Cs2GdI6Li (Fm-3m, #225) / GGA-PBE / total magnetic moment 0.00 μB per formula unit
AlCrMgS4 (Pnma, #62) / r2SCAN meta-GGA (remark: the magnetic order is undecided) / total magnetic moment 3.00 μB per formula unit
NbSe4Tl3 (I-43m, #217) / r2SCAN+rVV10 / total magnetic moment 0.00 μB per formula unit
HSi (P21/m, #11) / r2SCAN+rVV10 / total magnetic moment 0.00 μB per formula unit
Ge4Li3Mn4Ni4 (I-42m, #121) / r2SCAN meta-GGA / total magnetic moment 15.21 μB per formula unit
Ba5O12Zr4 (I4/mmm, #139) / GGA-PBEsol / total magnetic moment 0.00 μB per formula unit
CuGaHgS3SeZn (P1, #1) / r2SCAN meta-GGA / total magnetic moment 0.00 μB per formula unit
MnFe7 (Pmmm) / r2SCAN meta-GGA / total magnetic moment 22.30 μB per formula unit
LiIrIn4 (Cmme) / r2SCAN meta-GGA / total magnetic moment 0.00 μB per formula unit
Ag2Ca3Pd15 (Cmmm, #65) / r2SCAN meta-GGA / total magnetic moment 0.00 μB per formula unit
CoLi4O6Pd (C2, #5) / r2SCAN+U / total magnetic moment 0.00 μB per formula unit
GeLi3S2 (P-3m1, #164) / r2SCAN meta-GGA / total magnetic moment 0.00 μB per formula unit
HfN6Ti4 (Cmcm, #63) / r2SCAN meta-GGA / total magnetic moment 0.00 μB per formula unit
RbSiF5 (R32) / r2SCAN meta-GGA / total magnetic moment 0.00 μB per formula unit
K6O4Sr (P-43m, #215) / r2SCAN meta-GGA / total magnetic moment 0.00 μB per formula unit
As2CuKMn2 (I4/mmm, #139) / r2SCAN meta-GGA / total magnetic moment 0.00 μB per formula unit
GaO6ScTe (P42nm, #102) / r2SCAN+rVV10 / total magnetic moment 0.00 μB per formula unit
Fe4HfZr3 (P4/mmm, #123) / r2SCAN meta-GGA / total magnetic moment 0.00 μB per formula unit
FeNi3 (Fm-3m, #225) / r2SCAN meta-GGA (remark: another spin order may be lower) / total magnetic moment 4.79 μB per formula unit
BiPd (Pm-3m, #221) / r2SCAN meta-GGA / total magnetic moment 0.00 μB per formula unit
AgCuTe3Ti (C2/m, #12) / HSE06 hybrid DFT / total magnetic moment 0.00 μB per formula unit
Be2CuGaHg2Te6 (C2, #5) / r2SCAN+rVV10 / total magnetic moment 0.00 μB per formula unit
Br4CsRe (C2/c, #15) / r2SCAN+rVV10 / total magnetic moment 0.00 μB per formula unit
B2Ru3Ti (Pnma, #62) / r2SCAN meta-GGA / total magnetic moment 0.00 μB per formula unit